Simulation summary

crystal & case & method & surface electron affinity χ [eV] \\
\hline
wurtzite-kesterite CZSiS(010) slab & terminated by CuZnS$_{2}$ over SiS, from the bulk band edges & r2SCAN meta-GGA & 3.25 \\